Task: estimate the DFT (r2SCAN) result for Ga2PSb (space group Cm).
Answer: unit cell volume (24 atoms) 581.7 Å³ and volume per atom 24.24 Å³

Q: What does r2SCAN+rVV10 give for LiEuAlF6 (space group F-43m)?
A: The unit cell volume is 428.0 Å³ and the number of formula units Z is 4.

Task: estimate the DFT (r2SCAN) result for CeAu2In4 (space group Pnma).
Answer: unit cell volume 649.9 Å³ and number of formula units Z 4

Task: estimate the r2SCAN+rVV10 result for YB3O6 (yttrium metaborate) (space group C2).
Answer: unit cell volume (Z = 2) 222.2 Å³

Q: What does DFT (LDA) give for Si2GeSn (space group Cm)?
A: The unit cell volume is 151.0 Å³ and the number of atoms in the cell is 8.

Q: What does DFT (r2SCAN) give for HfTiN2 (space group P63/mmc)?
A: The unit cell volume is 84.24 Å³, the number of formula units Z is 2 and the volume per atom is 10.53 Å³.

Q: What does PET-MAD-S 1.6 (machine-learned potential) give for SrZrGaSb (space group Amm2)?
A: The unit cell volume (8 atoms) is 217.9 Å³.

Q: What does MACE-MPA-0 (machine-learned potential) give for Ag5In3Sb4 (space group Pmm2)?
A: The unit cell volume is 293.4 Å³, the number of formula units Z is 1 and the volume per atom is 24.45 Å³.

Task: estimate the PET-MAD-S 1.6+D3(BJ) (machine-learned potential) result for Sr2SnH8 (space group C2/m).
Answer: unit cell volume 319.1 Å³, number of atoms in the cell 22 and volume per atom 14.50 Å³

Q: What does AM05 give for LiYOS (space group P4/nmm)?
A: The unit cell volume (8 atoms) is 123.0 Å³ and the volume per atom is 15.38 Å³.

Q: What does DFT (r2SCAN) give for TaVAu4Ni2 (space group C222)?
A: The unit cell volume (Z = 2) is 244.3 Å³ and the volume per atom is 15.27 Å³.

Q: What does DFT (LDA) give for CSi5 (space group P3m1)?
A: The unit cell volume is 98.08 Å³ and the number of atoms in the cell is 6.

Q: What does DFT (LDA) give for NiAs-type TiSb (space group P63/mmc)?
A: The unit cell volume is 84.02 Å³ and the number of atoms in the cell is 4.

Q: What does revPBE+D3 give for SrGa2O4 (space group P21/c)?
A: The unit cell volume (Z = 8) is 815.9 Å³ and the volume per atom is 14.57 Å³.

Task: estimate the DFT (r2SCAN) result for Ba2IrNbO6 (space group Fm-3m).
Answer: unit cell volume (Z = 4) 534.0 Å³

Q: What does DFT (PBE) give for BaCl2 (barium dichloride) (space group P-62m)?
A: The unit cell volume is 273.2 Å³, the number of formula units Z is 3 and the volume per atom is 30.36 Å³.